{"compound": "glassy (SiO2)0.795(Y2O3)0.139(P2O5)0.066", "method": "r²SCAN+rVV10", "remark": "a learned potential made the glass", "S_vib(300 K) [k_B per atom]": 1.90, "vibrational zero-point energy [meV per atom]": 96.3}
{"compound": "glassy B5C90N5 (3.092 g/cm3)", "method": "r²SCAN+rVV10", "remark": "a learned potential made the glass", "S_vib(300 K) [k_B per atom]": 0.463, "vibrational zero-point energy [meV per atom]": 168}